- NbPd [P4/nmm]: PBEsol conventional cell volume (Z = 2) 64.56 Å³
- Cd2Sn2SiO8 [C2/m, no. 12]: PBEsol+D3(BJ) volume of the conventional unit cell 328.7 Å³, number of formula units Z 2